DFT results

formula & space group & functional & remark & result \\
\hline
ScNiC2 & P4/nmm & r²SCAN+rVV10 & - & cell volume V 81.00 Å³; number of formula units Z 2 \\
La2MnIr3Sb4 & P-4m2 & DFT-r2SCAN & - & cell volume V 223.0 Å³; number of formula units Z 1 \\
Mg3CdN2O & P4/mmm & DFT-r2SCAN & - & cell volume V 82.72 Å³; number of formula units Z 1; volume per atom 11.82 Å³ \\
ZnIrF7 & Imma & DFT-r2SCAN & - & cell volume V (36 atoms) 544.3 Å³ \\
LiBa3Ru2O9 & Cmcm & DFT-r2SCAN & - & cell volume V 820.8 Å³; number of formula units Z 4; volume per atom 13.68 Å³ \\
fcc Ir & Fm-3m & optB88-vdW & - & cell volume V (4 atoms) 58.66 Å³ \\
LaPtCd & Cmcm & DFT-r2SCAN & - & cell volume V 295.8 Å³; number of atoms in the cell 12; volume per atom 24.65 Å³ \\
K3Ta2NbSe9 & P4/mmm & MACE-MPA-0 (machine-learned potential) & - & cell volume V (15 atoms) 403.8 Å³ \\
α-quartz germanium dioxide & - & DFT (LDA) & - & cell volume V 111.5 Å³; number of atoms in the cell 9 \\
Zr6H7 & R3m & DFT-r2SCAN & - & cell volume V (hexagonal axes) 488.3 Å³; number of atoms in the cell 39 \\
BaSrNb4O12 & P2/m & SevenNet-0 (machine-learned potential) & - & cell volume V 256.7 Å³; number of atoms in the cell 18 \\
Zr2TaGe2 & P4/mbm & BEEF-vdW & - & cell volume V (Z = 2) 185.6 Å³ \\
PbSnO3 & C2/m & DFT-PBEsol & - & cell volume V 308.9 Å³; number of atoms in the cell 20 \\
lead manganese tungstate (Pb2MnWO6) & P2_1/c & DFT-HSE06 & not the ground state & cell volume V 264.0 Å³; number of atoms in the cell 20 \\
RbKLi2S2 & P4mm & WC & - & cell volume V 133.5 Å³; number of atoms in the cell 6 \\
NbRu3Co2 & P-6m2 & DFT-PBEsol & - & cell volume V (Z = 1) 78.47 Å³ \\
Ag3InGa2Se6 & C2/m & PET-MAD-S 1.6 (machine-learned potential) & - & cell volume V 504.6 Å³; number of atoms in the cell 24 \\
Zr4Sc2GaTe2 & Amm2 & DFT-r2SCAN & - & cell volume V 391.6 Å³; number of atoms in the cell 18 \\
ThCoAsH2 & P-6m2 & r²SCAN+rVV10 & - & cell volume V (Z = 1) 62.25 Å³ \\
half-Heusler TiPtGe & F-43m & DFT (LDA) & - & cell volume V (12 atoms) 204.3 Å³ \\
RbKCa2Sb2 & P4mm & TPSSh & - & cell volume V (6 atoms) 244.7 Å³; volume per atom 40.79 Å³ \\
AgSn4 & I4/mmm & HISS & - & cell volume V (10 atoms) 248.6 Å³; volume per atom 24.86 Å³ \\
NbNCl & Pmmn & DFT-r2SCAN & - & cell volume V 111.2 Å³; number of formula units Z 2 \\
MnNi5 & P-6m2 & DFT-r2SCAN & - & cell volume V (6 atoms) 66.70 Å³; volume per atom 11.12 Å³ \\
La2Pt3Ga6 & P-62m & DFT-r2SCAN & - & cell volume V 220.7 Å³; number of atoms in the cell 11 \\
Y2In2BN5 & R-3m & PET-OMAD-S (machine-learned potential) & - & cell volume V (hexagonal axes, Z = 3) 352.1 Å³ \\
BaMg4P & Cmmm & DFT-r2SCAN & - & cell volume V (Z = 6) 931.7 Å³ \\
Ga5AlP4As2 & Cm & PET-OMat-S (machine-learned potential) & - & cell volume V (Z = 2) 522.6 Å³ \\
MgAl2SeS3 & Cm & r²SCAN+D3(BJ)-ATM & - & cell volume V (Z = 2) 312.9 Å³; volume per atom 22.35 Å³ \\
Hf3VP4 & P3m1 & DFT (LDA) & - & cell volume V 129.5 Å³; number of atoms in the cell 8 \\
NbTiO4 & I-4m2 & DFT-PBE & - & cell volume V 150.9 Å³; number of atoms in the cell 12 \\
CaIrMnSi2 & I-4m2 & HSE03 & - & cell volume V (10 atoms) 169.9 Å³ \\